Crystal	System	Method	Lowest zone-centre optic mode frequency (negative when imaginary) [1/cm]	⟨ε$_∞$⟩	n$_{avg}$ (long-wavelength limit, mean over directions)	observed
zincblende ZnTe	+4.5% shear, axes [110] and [001]	r2SCAN	171.2	7.877	2.807	unstrained ZnTe (F-43m): electronic permittivity 7.28 (300 K); unstrained ZnTe (cubic, F-43m): refractive index 2.684 (at 10000 nm)